Computed values

- YSeS [Immm]: DFT-r2SCAN atomic volume 24.0 Å^3/atom